BiAuSeS [R3m] was studied in DFT-HSE06, where its ε∞ equals 8.84, its refractive index equals 2.97, its birefringence equals 0.024, its below-bandgap Fresnel reflectance equals 0.247 and its αel equals 20.6 Å³ per formula unit.